{"compound": "Ag2CdSnSe2S2", "space_group": "Fmm2", "method": "HSE06", "calculated least direct gap [eV]": 0.91, "calculated band gap with spin-orbit coupling [eV]": 0.88, "calculated least direct gap with spin-orbit coupling [eV]": 0.88}
{"compound": "In₃Ge(PF₆)₃ClF", "space_group": "P1, No. 1", "system": "gap: G0W0", "method": "the Bethe-Salpeter equation (on r2SCAN's bands)", "binding energy of the lowest singlet exciton by the Bethe-Salpeter equation [eV]": 1.688, "height of the first bright exciton above the lowest singlet [meV]": 236, "separation of the lowest singlet from the first that isn't dark [meV]": 0.000, "total oscillator strength of the first bright exciton [per nm³]": 0.17, "best-polarised oscillator strength of the first bright exciton [per nm³]": 0.5, "height of the lowest singlet exciton above the lowest triplet [meV]": 1385.0}
{"compound": "C₁₆H₂₀S₂", "space_group": "P1̄, No. 2", "method": "v2-sregTM", "remark": "doubtful", "hole mass (harmonic mean over directions) [m_e]": 3.276}
{"compound": "Mo6Co7", "space_group": "R-3m", "method": "r²SCAN", "unscreened plasma energy of free electrons [eV]": 2.77, "least unscreened plasma energy over polarisations [eV]": 2.60, "lowest plasmon [eV]": 10.16, "plasmonic quality −ε1/ε2 at 633 nm": 0.25, "sunlight absorbed by an opaque piece [%]": 33, "daylight through a 10 nm film [%]": 16}
{"compound": "Sr₂Ca₂P₂O (103)", "space_group": "I4/mmm, No. 139", "system": "half a plane of Sr₂Ca termination above P", "method": "r²SCAN", "empty surface states below conduction bottom [eV]": 0.64, "tensile surface stress averaged over directions [N/m]": 0.2}
{"compound": "BaGa2Si2O8", "space_group": "C2/c", "system": "Sn on Ga's site, site 8f at 0.08 0.12 0.53", "method": "HSE06", "transition level above valence band (+1/0) [eV]": 4.28, "transition level below conduction band (+1/0) [eV]": 1.72, "transition level above valence band (0/-1) [eV]": 4.30, "transition level below conduction band (0/-1) [eV]": 1.70}
{"compound": "SnNb2O6", "space_group": "C2/c", "method": "r²SCAN", "calculated least direct gap [eV]": 2.04}
{"compound": "Th₂N₂Se", "space_group": "P3̄m1, No. 164", "system": "-2% uniaxial strain along [1-100]", "method": "r²SCAN", "volume [Å³/atom]": 20}